DFT results

1. PtZnGe (space group F-43m): r2SCAN DOS at E_F with SOC 0.40 per eV per atom
2. Sc6SnSe4 (space group Cmcm): r2SCAN DOS at E_F with SOC 0.64 per eV per atom